DFT results

ScTaN₂F₂ in P4̄m2, No. 115 by SevenNet-0 (machine-learned potential) => cell volume 68.50 Å³, number of atoms in the cell 6, volume per atom 11.42 Å³
Ta4Cr3 in P6/mmm by HISS+SOC => cell volume V (7 atoms) 106.1 Å³
BP in Fmm2 by rev-vdW-DF2 => unit cell volume 131.1 Å³, number of formula units Z 4, volume per atom 16.38 Å³
Cu₅In in P6̄2m, No. 189 by r2SCAN => unit cell volume 78.40 Å³, number of atoms in the cell 6